Calculated properties

| Crystal | Space group | Case | Theory | Result | experiment |
|---|---|---|---|---|---|
| calomel (HgCl) | - | - | r2SCAN+D3 | net magnetic moment 0.00 μB per atom | - |
| monoclinic LiH₃As₂O₇ | C2/m | - | HSE06 | calculated least direct gap 5.85 eV | - |
| orthorhombic In₂Ga₄AlN₇ | Imm2 | - | PBEsol | mean electron effective mass 0.13 electron masses | - |
| KBC7 | P-6m2 | - | r²SCAN | calculated least direct gap 0.48 eV | - |
| FeGeSe2 | Pmn21 | - | r²SCAN | density-of-states mass of the electrons 4.98 mₑ; electron mass in the lightest direction 2.02 mₑ; electrons' distance to the next band at their edge 0.52 eV; density-of-states mass of the holes 1.14 mₑ; hole mass in the lightest direction 0.17 mₑ; holes' distance to the next band at their edge 0.72 eV | - |
| tetragonal CaZrF₆ | P4₂/m | no spin | r²SCAN | formation energy -4.14 eV per atom | - |
| cubic ZnPo | F4̄3m | - | r2SCAN+rVV10 | density 7.33 g/cm³; energy above competing phases -260 meV/atom; cohesive energy 2.34 eV/atom | density = 7.2 g/cm³ (sphalerite) |
| SrCu2O3 | Cmmm | - | rev-vdW-DF2 | formation energy -1.47 eV per atom | - |
| triclinic As₄O₄Cl₁₂ | P1̄ | - | r2SCAN+D4 | volume 23.4 Å³ per atom | - |
| beta-cristobalite SiO2 | I-42d | - | PBEsol | lowest optical phonon at the zone centre (negative if imaginary) 132.6 cm⁻¹ | - |
| cubic ReSTe | F4̄3m | - | PBEsol | longitudinal speed of sound in a polycrystal 3.964 km/s; transverse speed of sound in a polycrystal 2.257 km/s; elastic Debye temperature 270.6 K | - |
| cubic LiAg₂GaF₆ | Fm3̄m | - | r²SCAN | electronic permittivity 2.70; lowest optical vibration at Γ -99 cm⁻¹; highest vibration at Γ, with the longitudinal shift 571 cm⁻¹ | - |
| cubic CoSi | P2₁3 | on the lattice of OsSi | PBEsol | mean distance to the nearest neighbour 2.304 Å; mean distance from the Co site to its 4 nearest neighbours 2.355 Å | - |
| pyrite-type MgSe₂ | - | - | PBEsol | lowest optical phonon at the zone centre (negative if imaginary) 71.04 cm⁻¹; mean lattice thermal conductivity at 300 K 5.730 W/(m K); mean lattice thermal conductivity at 300 K with a single isotope of each element 6.146 W/(m K) | - |
| trigonal YSiI | P3̄m1 | - | r2SCAN+rVV10 | density 4.92 g/cm³; energy above competing phases -14 meV/atom; cohesive energy 4.71 eV/atom; states at Fermi level 0.26 per eV per atom | - |
| tetragonal La₂CoO₄ | I4/mmm | - | r2SCAN+U | density 6.51 g/cm³ | - |
| orthorhombic TlCu₂F₇ | Imma | - | r2SCAN+rVV10 | largest altermagnetic splitting 0.18 eV; mean altermagnetic splitting 0.033 eV; lead of the best altermagnetic order over the best other 0.4 meV per magnetic atom | - |
| alpha-GeTe | R3m | - | SCAN | mean electron effective mass 0.09 electron masses | - |
| trigonal TaVMoP₃ | P3m1 | - | r²SCAN | bulk modulus 205 GPa | - |
| monoclinic NaSbSe₂ | C2/c | - | HSE06 | calculated band gap 1.06 eV | NaSbSe2 (Fm-3m): band gap = 1.3 eV (298 K, approximate) |
| orthorhombic ScCoSi | Pnma | - | r²SCAN | density 5.04 g/cm³; energy above competing phases -59 meV/atom; cohesive energy 5.26 eV/atom; states at Fermi level 0.33 per eV per atom | - |
| rocksalt BaSe | - | - | r²SCAN | shear modulus 23 GPa; Young's modulus 57 GPa | - |
| KYTe2 | R-3m | on the lattice of KLaTe2 | PBEsol | mean distance to the nearest neighbour 3.253 Å; mean distance from the Y site to its 6 nearest neighbours 3.137 Å | - |
| orthorhombic Ba₄Ru₃O₁₀ | Cmce | - | r²SCAN | net magnetic moment 0.00 μB per atom | - |